Computed values

strontium niobium ruthenium oxide Sr2NbRuO6 in I4/m, tetragonal | MACE-MPA-0 (machine-learned potential) | volume of the unit cell 261.4 Å³ | number of atoms in the cell 20
AgCuSn intermetallic in Cc, monoclinic | PBEsol | cell volume (12 atoms) 206.6 Å³ | volume per atom 17.22 Å³
MgPd4Sn2 intermetallic in R-3m, rhombohedral | r²SCAN+SOC | unit cell volume (hexagonal axes) 377.0 Å³ | number of atoms in the cell 21
CuZnHgBO4 in I-4, tetragonal | MACE-MPA-0 (machine-learned potential) | unit cell volume (16 atoms) 181.1 Å³
LiCuHgHfO4 in P2/m, monoclinic | HSE06 | volume of the conventional unit cell (8 atoms) 106.7 Å³
zirconium vanadium silicide ZrVSi2 in R-3m, rhombohedral | PET-MAD-S 1.6 (machine-learned potential) (remark: doubtful: it relaxed to a cell whose proportions differ from the given one's by over 8%) | cell volume V (hexagonal axes, 12 atoms) 201.3 Å³
Rh (metallic rhodium) in Fm-3m, cubic | MS2 | volume of the conventional unit cell (4 atoms) 54.71 Å³
In3GaSe4 in Cm | PBE+D3(BJ) | cell volume 449.3 Å³ | number of atoms in the cell 16
Li3Al2 intermetallic in R-3m, rhombohedral | vdW-DF-cx | unit cell volume (hexagonal axes, 15 atoms) 244.2 Å³
K2SBr6 in Fm-3m, cubic | PET-MAD-S 1.6+D3(BJ) (machine-learned potential) | volume of the unit cell 1061 Å³ | number of formula units Z 4
hematite (iron sesquioxide) | HSE06 | conventional cell volume (hexagonal axes) 300.9 Å³ | number of atoms in the cell 30
calcium beryllium nitride CaBe2N2 in I4/mcm, tetragonal | r²SCAN+rVV10 | cell volume (20 atoms) 207.6 Å³
sodium potassium manganese fluoride NaKMnF4 in I4mm, tetragonal | PBEsol | unit cell volume 216.9 Å³ | number of atoms in the cell 14
Ti3Au3Zn3AlGa2 in P-1, triclinic | HSE06 | conventional cell volume 189.1 Å³ | number of formula units Z 1
zinc hafnium oxide ZnHfO3 in R3c, rhombohedral | MACE-MPA-0+D3(BJ) (machine-learned potential) | cell volume V (hexagonal axes) 351.2 Å³ | number of atoms in the cell 30
indium gallium aluminum arsenide InGa3Al2As6 in P3m1, trigonal | OFR2 | conventional cell volume 281.4 Å³ | number of formula units Z 1
Al (aluminum) in Fm-3m, cubic | PBE | conventional cell volume 65.99 Å³ | number of atoms in the cell 4
magnesium scandium sulfide MgScS2 in R-3m, rhombohedral | PET-MAD-S 1.6 (machine-learned potential) | unit-cell volume (hexagonal axes, Z = 3) 212.8 Å³
sodium lead chloride Na2PbCl4 in I4/mmm, tetragonal | r2SCAN | volume of the unit cell (14 atoms) 379.3 Å³ | volume per atom 27.09 Å³
V3Fe4Al intermetallic in Pmmm, orthorhombic | r2SCAN | unit-cell volume (8 atoms) 100.2 Å³
TiNbWN3 in Imm2 | PBE | unit-cell volume 122.7 Å³ | number of atoms in the cell 12
lithium magnesium gold selenide LiMgAuSe2 in Pccm, orthorhombic | r2SCAN | cell volume (10 atoms) 226.7 Å³
RhIr4 intermetallic in R-3m, rhombohedral | r2SCAN | volume of the conventional unit cell (hexagonal axes) 211.5 Å³ | number of formula units Z 3 | volume per atom 14.10 Å³
PbZnSeTe in P3m1, trigonal | r²SCAN+D3(BJ) | unit cell volume (8 atoms) 251.1 Å³
YRuAl intermetallic in P-62m, hexagonal | PET-OMAD-S (machine-learned potential) | unit cell volume 164.7 Å³ | number of atoms in the cell 9 | volume per atom 18.30 Å³
AgScZr2 intermetallic in Pmm2, orthorhombic | OFR2 | volume of the conventional unit cell 84.90 Å³ | number of atoms in the cell 4 | volume per atom 21.23 Å³
RuSi2 in Fm-3m | PBE | volume of the unit cell (Z = 4) 183.3 Å³ | volume per atom 15.28 Å³
ScAlO3 (scandium aluminate) in I4/mcm, tetragonal | PBEsol | volume of the conventional unit cell (20 atoms) 186.7 Å³ | volume per atom 9.335 Å³
BiSbSe3 in R3m, rhombohedral | PBEsol | unit cell volume (hexagonal axes) 384.7 Å³ | number of atoms in the cell 15 | volume per atom 25.65 Å³
La3Ag intermetallic in P4/mmm, tetragonal | PET-OMat-S (machine-learned potential) | cell volume V 128.5 Å³ | number of formula units Z 1 | volume per atom 32.13 Å³
MnCo2AgN in P4/mmm | PBEsol | conventional cell volume (5 atoms) 55.01 Å³
Ba5ScNb15O23F2 in I4mm, tetragonal | r2SCAN | cell volume 1260 Å³ | number of atoms in the cell 92